Crystal; Space group; Case; Functional; Remark; Result
pyrite-type PtP2; Pa-3; holes; HSE06+SOC; -; "thermoelectric power at 600 K and a carrier density of 1e+18 cm⁻³ 624 μV K⁻¹; thermoelectric power at 600 K and a carrier density of 1e+19 cm⁻³ 426 μV K⁻¹; thermoelectric power at 600 K and a carrier density of 1e+20 cm⁻³ 234 μV K⁻¹; thermoelectric power at 600 K and a carrier density of 1e+21 cm⁻³ 79 μV K⁻¹"
GaVO4; Cmcm; electrons; r²SCAN+SOC; -; "thermoelectric power at 600 K and a carrier density of 1e+18 cm⁻³ -872 μV K⁻¹; thermoelectric power at 600 K and a carrier density of 1e+19 cm⁻³ -674 μV K⁻¹; thermoelectric power at 600 K and a carrier density of 1e+20 cm⁻³ -476 μV K⁻¹; thermoelectric power at 600 K and a carrier density of 1e+21 cm⁻³ -278 μV K⁻¹"
MgHg₂CdTe₄; I4̄2m, No. 121; holes; r²SCAN+SOC; The undoped crystal's own electrons and holes change the coefficient by 10 μV/K or more up to 10¹⁸ per cm³ at 600 K and up to 10¹⁹ at 900 K, and the second set's often at heavier doping and lower temperature too. Those values, of which some even have their sign reversed, hang on the gap, and on giving electrons and holes the same relaxation time. r2SCAN usually makes a gap too narrow. HSE06 gives these bands a gap of 0.85 eV; "thermoelectric power at 600 K and a carrier density of 1e+18 cm⁻³ 532 μV K⁻¹; thermoelectric power at 600 K and a carrier density of 1e+19 cm⁻³ 369 μV K⁻¹; thermoelectric power at 600 K and a carrier density of 1e+20 cm⁻³ 185 μV K⁻¹; thermoelectric power at 600 K and a carrier density of 1e+21 cm⁻³ 65 μV K⁻¹"
ε-indium monoselenide; -; holes; r²SCAN+SOC; The undoped crystal's own electrons and holes change the coefficient by 10 μV/K or more up to 10¹⁸ per cm³ at 900 K, and the second set's often at heavier doping and lower temperature too. Those values hang on the gap, and on giving electrons and holes the same relaxation time. r2SCAN usually makes a gap too narrow. HSE06 gives these bands a gap of 1.13 eV; "thermoelectric power at 600 K and a carrier density of 1e+18 cm⁻³ 511 μV K⁻¹; thermoelectric power at 600 K and a carrier density of 1e+19 cm⁻³ 316 μV K⁻¹; thermoelectric power at 600 K and a carrier density of 1e+20 cm⁻³ 137 μV K⁻¹"
chalcopyrite-type LiPN₂; -; holes; HSE06+SOC; -; "thermoelectric power at 600 K and a carrier density of 1e+18 cm⁻³ 753 μV K⁻¹; thermoelectric power at 600 K and a carrier density of 1e+19 cm⁻³ 555 μV K⁻¹; thermoelectric power at 600 K and a carrier density of 1e+20 cm⁻³ 359 μV K⁻¹; thermoelectric power at 600 K and a carrier density of 1e+21 cm⁻³ 181 μV K⁻¹"
Mg₅TeSe₄; I4̄m2, No. 119; holes; HSE06+SOC; -; "thermoelectric power at 600 K and a carrier density of 1e+18 cm⁻³ 695 μV K⁻¹; thermoelectric power at 600 K and a carrier density of 1e+19 cm⁻³ 497 μV K⁻¹; thermoelectric power at 600 K and a carrier density of 1e+20 cm⁻³ 299 μV K⁻¹; thermoelectric power at 600 K and a carrier density of 1e+21 cm⁻³ 98 μV K⁻¹"
Au₂AsP₂; C2/m, No. 12; holes; r²SCAN+SOC; The undoped crystal's own electrons and holes change the coefficient by 10 μV/K or more up to 10²⁰ per cm³ at 300 K, up to 10²⁰ at 600 K and up to 10²⁰ at 900 K, and the second set's often at heavier doping and lower temperature too. Those values, of which some even have their sign reversed, hang on the overlap, and on giving electrons and holes the same relaxation time. r2SCAN can close a real gap. HSE06 gives these bands no gap; "thermoelectric power at 600 K and a carrier density of 1e+18 cm⁻³ 1 μV K⁻¹; thermoelectric power at 600 K and a carrier density of 1e+19 cm⁻³ 9 μV K⁻¹; thermoelectric power at 600 K and a carrier density of 1e+20 cm⁻³ 69 μV K⁻¹; thermoelectric power at 600 K and a carrier density of 1e+21 cm⁻³ 48 μV K⁻¹"
RbIn3Cr2O8(OH)6; R-3m; holes; HSE06+SOC; -; "thermoelectric power at 600 K and a carrier density of 1e+18 cm⁻³ 641 μV K⁻¹; thermoelectric power at 600 K and a carrier density of 1e+19 cm⁻³ 442 μV K⁻¹; thermoelectric power at 600 K and a carrier density of 1e+20 cm⁻³ 246 μV K⁻¹; thermoelectric power at 600 K and a carrier density of 1e+21 cm⁻³ 73 μV K⁻¹"